DFT results

Q: What does r²SCAN give for strontium aluminate [#4]?
A: The net magnetic moment is 0.00 μB per atom.

Task: estimate the r²SCAN result for SrMn2As2 [I4/mmm].
Answer: net magnetic moment 0.00 μB per atom

Task: estimate the r²SCAN result for K15NaZn8Ge8O31(O2) [#1].
Answer: net magnetic moment 0.00 μB per atom

Task: estimate the PBEsol result for Ni5Ag [P4/mmm].
Answer: net magnetic moment 0.47 μB per atom

Q: What does r2SCAN+U give for Zn2VO4 [#74]?
A: The net magnetic moment is 0.00 μB per atom.

Task: estimate the r²SCAN result for Sc4Ag3Zn2 [C2/m].
Answer: net magnetic moment 0.08 μB per atom

Task: estimate the r²SCAN result for NaMgZnAlS4 [#112].
Answer: net magnetic moment 0.00 μB per atom

Task: estimate the r2SCAN+rVV10 result for AuMo3Te3 [#176].
Answer: net magnetic moment 0.00 μB per atom

Task: estimate the r2SCAN+rVV10 result for Ag3BiBr2Cl6 [#12].
Answer: net magnetic moment 0.00 μB per atom

Task: estimate the HSEsol result for Cd31SnSe24S8 [#1].
Answer: net magnetic moment 0.00 μB per atom

Task: estimate the r2SCAN+rVV10 result for TlPb2PuCl8 [Pmmm].
Answer: net magnetic moment 0.42 μB per atom

Q: What does PBEsol give for MnFe4Pd2Ni [P4/mmm]?
A: The net magnetic moment is 1.92 μB per atom.

Task: estimate the r²SCAN result for Rb2NpPuO6 [#225].
Answer: net magnetic moment 0.00 μB per atom

Q: What does r²SCAN give for Ca4LaAg2 [#11]?
A: The net magnetic moment is 0.00 μB per atom.

Q: What does r²SCAN give for sodium monophosphide [#19]?
A: The net magnetic moment is 0.00 μB per atom.

Q: What does r²SCAN give for AlSiSe [R-3m]?
A: The net magnetic moment is 0.00 μB per atom.

Task: estimate the optPBE-vdW result for CrMn2Ni [#123] (under uniaxial strain of +1.5% in the [100] direction) (remark: doubtful).
Answer: net magnetic moment 1.09 μB per atom

Q: What does r2SCAN+U give for manganese(II) phosphate [#2]?
A: The net magnetic moment is 0.00 μB per atom.

Task: estimate the r2SCAN+rVV10 result for Na(O2)F2 [#2].
Answer: net magnetic moment 0.00 μB per atom

Task: estimate the LDA+SOC result for MnPdP [#59] (moments alternating up-down-up-down).
Answer: net magnetic moment 0.00 μB per atom

Task: estimate the HSE06 result for Ag2CdSiTeS3 [#8].
Answer: net magnetic moment 0.00 μB per atom

Q: What does r2SCAN+U give for Rb2PuF5 [#62]?
A: The net magnetic moment is 0.00 μB per atom.

Task: estimate the r2SCAN+U result for Pb2NpO5 [#71].
Answer: net magnetic moment 0.00 μB per atom

Task: estimate the HSE06 result for FeRuZn6 [#63].
Answer: net magnetic moment 0.00 μB per atom

Task: estimate the r²SCAN result for Ti3V3Pd2 [#25].
Answer: net magnetic moment 0.00 μB per atom

Task: estimate the r²SCAN result for Ge2W3O13 [#1].
Answer: net magnetic moment 0.00 μB per atom

Task: estimate the r2SCAN+rVV10 result for CuNbO3 [#12].
Answer: net magnetic moment 0.00 μB per atom

Q: What does r²SCAN give for Ni3RhIr2 [#70]?
A: The net magnetic moment is 0.10 μB per atom.

Q: What does r²SCAN give for La2ZrAg [P4/mmm]?
A: The net magnetic moment is 0.00 μB per atom.

Task: estimate the r2SCAN+rVV10 result for Na2Pu2TiSe6 [#12].
Answer: net magnetic moment 0.91 μB per atom

Q: What does LDA+SOC give for dicobalt silicide [#189]?
A: The net magnetic moment is 0.45 μB per atom.

Task: estimate the r²SCAN result for Ho3Pd3Ga8 [#71] (remark: 4f moments left out).
Answer: net magnetic moment 0.00 μB per atom